First-principles data

[OFR2] Ta6SeS in Pm-3 (remark: doubtful: the cell and its end members may not have kept one structure): energy of mixing from Ta3Se and Ta3S in the Pm-3n structure = 5.920 meV/atom